Calculated properties

- GaAs (F-43m), Zn migration by the interstitial mechanism, zinc-blende, charge +2: r2SCAN migration barrier (in all three dimensions) 0.44 eV
- Ti$_2$PdAgGa$_4$ (Amm2): revTPSS (remark: doubtful: it includes the strain energy of another functional's geometry) energy of formation -0.36 eV/atom
- Ni$_4$AgIn (F$\bar{4}$3m): SOGGA (remark: not the ground state; doubtful) density of states within about 0.4 eV of the Fermi level 1.067 states/eV per atom
- Ca5Mg (P-6m2), (11-20) surface, 5.7 Å film: HSE06 (remark: doubtful: it includes the strain energy of another functional's geometry) surface energy 0.49 J/m2
- Y$_2$PdAl (P4/mmm): r2SCAN permittivity at 633 nm (ε1) -0.70, permittivity at 633 nm (ε2) 14
- Sc$_3$RuAl$_2$ (P4/mmm): r2SCAN mean Bader charge (Sc) 1.40 e, mean Bader charge (Ru) -1.88 e, mean Bader charge (Al) -1.16 e
- HfPdAl (P-62m): r2SCAN shear modulus 69.9 GPa, Young's modulus 182 GPa, Poisson ratio 0.30, density 9.97 g/cm³, hydrostatic bulk modulus 154 GPa, universal anisotropy index 0.83
- Mg$_2$InGe (P2$_1$/m): r2SCAN mean Bader basin volume (Mg) 7.5 Å³, mean Bader basin volume (In) 32.7 Å³, mean Bader basin volume (Ge) 38.1 Å³